Task: estimate the r2SCAN result for Cs3Na2CuF9 [P-3m1].
Answer: net spin moment 0.17 μB/atom

Q: What does r2SCAN give for La3Bi3O11 [Pn-3]?
A: The net spin moment is 0.00 μB/atom.

Task: estimate the optB88-vdW result for AlSiS3 [Cmc21].
Answer: net spin moment 0.00 μB/atom

Q: What does r2SCAN give for La3Mn2Ga9 [Immm]?
A: The net spin moment is 0.00 μB/atom.

Q: What does r2SCAN give for hexagonal Co₃Ga₂Gd [P6/mmm, hexagonal]?
A: The net spin moment is 0.66 μB/atom.

Q: What does r²SCAN+U give for CaNiFeO(PO4)2 [Pnma]?
A: The net spin moment is 0.29 μB/atom.

Q: What does HSEsol give for orthorhombic AsCo₄Eu₂P₃ [Amm2, orthorhombic]?
A: The net spin moment is 1.77 μB/atom.

Q: What does r2SCAN give for hexagonal Al₃CoSc₈ [P6₃mc, hexagonal]?
A: The net spin moment is 0.00 μB/atom.